ScAg4 in I4/m, tetragonal was studied in PET-OMat-S (machine-learned potential), where its unit cell volume (10 atoms) equals 182.2 Å³.
Ca2As2O7 in P-1 was studied in PET-OMat-S (machine-learned potential), where its unit cell volume (22 atoms) equals 299.7 Å³ and its volume per atom equals 13.62 Å³.
NiCuAl2 in P4/mmm, tetragonal was studied in MACE-MPA-0 (machine-learned potential), where its unit cell volume (4 atoms) equals 49.95 Å³.
In3AlN4 in Pm was studied in GFN1-xTB (tight binding), where its unit cell volume equals 128.4 Å³, its number of formula units Z equals 1 and its volume per atom equals 16.05 Å³.
Within PET-MAD-S 1.6 (machine-learned potential), D022 TiAl3 is found to have a unit cell volume (8 atoms) of 125.2 Å³.
Nb3W5 in Im-3m, cubic was studied in HSE06, where its unit cell volume (16 atoms) equals 262.4 Å³.
Within r2SCAN, Co2Te3 in R-3c is found to have a unit cell volume (hexagonal axes, 30 atoms) of 628.8 Å³ and a volume per atom of 20.96 Å³.
Within PBE, SiGe in P-3m1, trigonal is found to have a unit cell volume of 88.23 Å³ and a number of formula units Z of 2.
Within MS2, NbC2 in P6/mmm, hexagonal is found to have a unit cell volume (3 atoms) of 26.94 Å³.
Within r2SCAN+rVV10, Y2BiTe4 in Imma is found to have a unit cell volume (Z = 4) of 965.7 Å³.
Within r2SCAN, ZrPt5Si in P4/mmm is found to have a unit cell volume of 111.4 Å³ and a number of atoms in the cell of 7.
PdTeSe in P3m1, trigonal was studied in rev-vdW-DF2, where its unit cell volume (Z = 1) equals 66.48 Å³.
TaPSe in Immm was studied in HSE06, where its unit cell volume (12 atoms) equals 206.3 Å³.
Ba2ScAuS6 in Fm-3m, cubic was studied in MACE-MPA-0 (machine-learned potential), where its unit cell volume equals 991.7 Å³ and its number of atoms in the cell equals 40.
Within r2SCAN+U, NiPdO3 in Imm2 is found to have a unit cell volume (10 atoms) of 109.7 Å³ and a volume per atom of 10.97 Å³.
LiIBr2 in P6_3/mmc, hexagonal was studied in HSE06, where its unit cell volume (8 atoms) equals 255.4 Å³.